When the (011) surface of Mn3NiGe3 (space group Pnma) is calculated with DFT-r2SCAN, the specific surface energy is 1.2 J/m2.

When a (11-22) slab of AlB2-type UB2 is calculated with DFT-r2SCAN, the specific surface energy is 2.7 J/m2.

We ran r²SCAN+D4 on a (010) slab of P4O7Se (space group P-1, triclinic) and found that its specific surface energy is 0.1 J/m2.

When a (101) slab of Al21Pd8 (space group I41/a, tetragonal) (Al termination above PdAl3) is calculated with DFT-r2SCAN, the specific surface energy is 1.4 J/m2.